Calculated properties

Ca3Sb4 (Fdd2) by r²SCAN+rVV10 -> average QTAIM atomic volume of Ca 15.0 Å³, average QTAIM atomic volume of Sb 40.6 Å³
Mg5Zn24 (I-43m) by r2SCAN -> ħω_p 5.43 eV, √⟨v_F²⟩ 7.88 ×10⁵ m/s, product of resistivity and mean free path 14.3 ×10⁻¹⁶ Ω m²
Ga2InTe3 (C2/m), N dopant on a Te site (NTe), Wyckoff site 4i, x = 0.15, y = 0, z = 0.05 by r²SCAN+rVV10 with HSE06 band edges -> (+/0) defect level above the top of the valence band 0.01 eV, (+/0) defect level below the bottom of the conduction band 1.61 eV, (0/-) defect level above the top of the valence band 0.23 eV, (0/-) defect level below the bottom of the conduction band 1.39 eV
Ba2Bi2Ca2Se (I4/mmm), electrons in the conduction band by r²SCAN+SOC (remark: The undoped crystal's own electrons and holes change the coefficient by 10 μV/K or more up to 10¹⁸ per cm³ at 600 K and up to 10¹⁹ at 900 K, and the second set's often at heavier doping and lower temperature too. Those values hang on the gap, and on giving electrons and holes the same relaxation time. r2SCAN usually makes a gap too narrow. HSE06 gives these bands a gap of 0.45 eV) -> thermoelectric power at 300 K and a carrier density of 1e+18 cm⁻³ -332 μV/K, thermoelectric power at 300 K and a carrier density of 1e+19 cm⁻³ -155 μV/K, thermoelectric power at 300 K and a carrier density of 1e+20 cm⁻³ -54 μV/K
Ga4HgP4Se (R3m), Mg dopant on a Ga site (MgGa), under growth conditions most conducive to the defect, on the 3a site at (0, 0, 0.59) by r²SCAN with HSE06 band edges -> formation energy (EF = Eg/2) 0.81 eV
Ca2InSi (P2_1/m) by r2SCAN -> stiffness coefficient c46 2.2 GPa
Cd2Zn2TeSe3 (C2) by r²SCAN+SOC -> intrinsic Seebeck coefficient at 600 K with DOS scattering -985 μV/K, intrinsic Seebeck coefficient at 900 K with DOS scattering -654 μV/K
Li6MgNi7O16 (P-1) by r2SCAN -> heat of formation -1.54 eV/atom
GeLiS3Sc (P2_1/m) by HSE06 -> calculated Eg 1.84 eV
Be8PtV3 (P3m1) by r2SCAN -> maximum ρλ over the transport axes 37.7 ×10⁻¹⁶ Ω m², degree of transport spin polarisation 66 %
LiCl (P63mc) by LDA -> E − E_rocksalt 34.47 meV/atom
AgAu2Ba6Pt (R3) by r2SCAN -> average QTAIM atomic volume of Ba 39.6 Å³, average QTAIM atomic volume of Pt 47.2 Å³, average QTAIM atomic volume of Ag 50.5 Å³, average QTAIM atomic volume of Au 49.8 Å³